DFT results

Calculations on tetragonal SnGa₄ in I4/mmm, tetragonal with r2SCAN yield an interband ε2 (3 eV) of 11 and an interband ε2 (5 eV) of 2.2. With r2SCAN+rVV10, we obtain for orthorhombic ScY₂Se₄ in Imma, orthorhombic an interband ε2 (3 eV) of 5.3 and an interband ε2 (5 eV) of 7.1. Calculations on tetragonal LaTlO in P4/nmm, tetragonal with r2SCAN yield an interband ε2 (3 eV) of 11 and an interband ε2 (5 eV) of 3.9. Calculations on monoclinic Ir₃Rh₃Mo₂ in Pm, monoclinic with r2SCAN yield an interband ε2 (3 eV) of 41 and an interband ε2 (5 eV) of 9.7. With r2SCAN, we obtain for tetragonal AlNi₉Fe₂ in P4/mmm, tetragonal an interband ε2 (0.5 eV) of 91, an interband ε2 (0.75 eV) of 51, an interband ε2 (1 eV) of 35, an interband ε2 (1.25 eV) of 40, an interband ε2 (1.5 eV) of 39 and an interband ε2 (2 eV) of 31. Calculations on tetragonal InTi₃ in I4/mmm, tetragonal with r2SCAN yield an interband ε2 (0.5 eV) of 47, an interband ε2 (0.75 eV) of 36, an interband ε2 (1 eV) of 35, an interband ε2 (1.25 eV) of 32, an interband ε2 (1.5 eV) of 29 and an interband ε2 (2 eV) of 24. With r2SCAN, we obtain for Mg3IrGa3 in C2/m an interband ε2 (0.5 eV) of 104, an interband ε2 (0.75 eV) of 57, an interband ε2 (1 eV) of 37, an interband ε2 (1.25 eV) of 27, an interband ε2 (1.5 eV) of 23 and an interband ε2 (2 eV) of 16. Calculations on hexagonal SnRh₃CaSi in P6̄m2, hexagonal with r2SCAN yield an interband ε2 (0.5 eV) of 79, an interband ε2 (0.75 eV) of 24, an interband ε2 (1 eV) of 26, an interband ε2 (1.25 eV) of 25, an interband ε2 (1.5 eV) of 22 and an interband ε2 (2 eV) of 18. Calculations on Y4GaCSb in Cmcm with r2SCAN yield an interband ε2 (0.5 eV) of 26, an interband ε2 (0.75 eV) of 24, an interband ε2 (1 eV) of 21, an interband ε2 (1.25 eV) of 20, an interband ε2 (1.5 eV) of 20 and an interband ε2 (2 eV) of 14. With r2SCAN, we obtain for orthorhombic Al₂CoSc in Cmcm, orthorhombic an interband ε2 (3 eV) of 11 and an interband ε2 (5 eV) of 8.4. Calculations on hexagonal Ru₃Ta in P6̄m2, hexagonal with r2SCAN yield an interband ε2 (0.5 eV) of 78, an interband ε2 (0.75 eV) of 80, an interband ε2 (1 eV) of 54, an interband ε2 (1.25 eV) of 52, an interband ε2 (1.5 eV) of 65 and an interband ε2 (2 eV) of 51. With r2SCAN, we obtain for monoclinic Ga₃Cu₂Ca₄ in C2/m, monoclinic an interband ε2 (0.5 eV) of 87, an interband ε2 (0.75 eV) of 44, an interband ε2 (1 eV) of 28, an interband ε2 (1.25 eV) of 25, an interband ε2 (1.5 eV) of 21 and an interband ε2 (2 eV) of 12. Calculations on tetragonal RhCaAs in I4/mmm, tetragonal with r2SCAN yield an interband ε2 (0.5 eV) of 14, an interband ε2 (0.75 eV) of 16, an interband ε2 (1 eV) of 23, an interband ε2 (1.25 eV) of 17, an interband ε2 (1.5 eV) of 17 and an interband ε2 (2 eV) of 11. Calculations on tetragonal La₄Ca₂Sb₃N₂ in I4/mmm, tetragonal with r2SCAN+rVV10 yield an interband ε2 (0.5 eV) of 5.5, an interband ε2 (0.75 eV) of 1.1, an interband ε2 (1 eV) of 0.35, an interband ε2 (1.25 eV) of 4.0, an interband ε2 (1.5 eV) of 5.7 and an interband ε2 (2 eV) of 5.2. With r2SCAN, we obtain for orthorhombic SnZnCa₂ in Amm2, orthorhombic an interband ε2 (0.5 eV) of 23, an interband ε2 (0.75 eV) of 13, an interband ε2 (1 eV) of 9.1, an interband ε2 (1.25 eV) of 24, an interband ε2 (1.5 eV) of 27 and an interband ε2 (2 eV) of 9.8. With r2SCAN, we obtain for cubic GaZnAuSc in F4̄3m, cubic an interband ε2 (3 eV) of 11 and an interband ε2 (5 eV) of 7.5.